First-principles data

LaS2Sc in #166 was studied in HISS, where its cell volume (hexagonal axes, Z = 3) equals 252.2 Å³ and its volume per atom equals 21.02 Å³.
byströmite (MgO6Sb2) was studied in PET-OMat-S+D3(BJ) (machine-learned potential), where its cell volume equals 205.7 Å³, its number of atoms in the cell equals 18 and its volume per atom equals 11.43 Å³.